| crystal | space group | functional | remark | result |
|---|---|---|---|---|
| ferropseudobrookite (FeTi2O5) | - | r2SCAN+U | - | magnetic moment per formula unit 0.00 μB |
| YNi4As2 | P42/mnm | PBE | - | magnetic moment 0.00 μB/formula unit |
| NiPtGeO5 | P-3 | r2SCAN+U | the magnetic order is undecided | magnetic moment 0.67 μB/formula unit |
| Fe3Co2Pd | P4/mmm | PBEsol | another spin order may be lower | total spin moment 11.96 μB/formula unit |